{"formula": "Sc3Ti2N4", "sg": "P-3m1, no. 164", "xc": "r2SCAN", "minimum plasma frequency over polarization directions [eV]": 1.92, "second-highest principal plasma energy divided by the highest": 1, "planar-surface αs [%]": 46, "visible light transmittance of a film 10 nm thick [%]": 46, "plasmonic FOM (−Re ε/Im ε) at 633 nm": 0.54, "optical reflectivity at a wavelength of 633 nm [%]": 61}
{"formula": "In2NbS2", "sg": "P63/mmc, no. 194", "xc": "r2SCAN", "minimum plasma frequency over polarization directions [eV]": 1.52, "second-highest principal plasma energy divided by the highest": 1, "planar-surface αs [%]": 37, "visible light transmittance of a film 10 nm thick [%]": 38, "plasmonic FOM (−Re ε/Im ε) at 633 nm": 0.36, "optical reflectivity at a wavelength of 633 nm [%]": 65}
{"formula": "Li7Pb2", "sg": "P-3m1, no. 164", "xc": "r2SCAN", "minimum plasma frequency over polarization directions [eV]": 2.70, "second-highest principal plasma energy divided by the highest": 1, "planar-surface αs [%]": 50, "visible light transmittance of a film 10 nm thick [%]": 46, "plasmonic FOM (−Re ε/Im ε) at 532 nm": 0.00, "optical reflectivity at a wavelength of 532 nm [%]": 33}
{"formula": "YB2C2", "sg": "P4/mbm, no. 127", "xc": "r2SCAN", "minimum plasma frequency over polarization directions [eV]": 5.19, "second-highest principal plasma energy divided by the highest": 1, "planar-surface αs [%]": 48, "visible light transmittance of a film 10 nm thick [%]": 65, "plasmonic FOM (−Re ε/Im ε) at 633 nm": 0.03, "optical reflectivity at a wavelength of 633 nm [%]": 43}
{"formula": "ordered Na0.5Li3.5Cu2PbSn", "sg": "P-42m, no. 111", "xc": "r2SCAN", "minimum plasma frequency over polarization directions [eV]": 5.74, "second-highest principal plasma energy divided by the highest": 1, "planar-surface αs [%]": 33, "visible light transmittance of a film 10 nm thick [%]": 83, "plasmonic FOM (−Re ε/Im ε) at 633 nm": 2.10, "optical reflectivity at a wavelength of 633 nm [%]": 69}
{"formula": "Bi2GaO6", "sg": "P42/mnm, no. 136", "xc": "r2SCAN", "minimum plasma frequency over polarization directions [eV]": 2.58, "second-highest principal plasma energy divided by the highest": 1, "planar-surface αs [%]": 76, "visible light transmittance of a film 10 nm thick [%]": 89, "plasmonic FOM (−Re ε/Im ε) at 633 nm": 0.00, "optical reflectivity at a wavelength of 633 nm [%]": 11}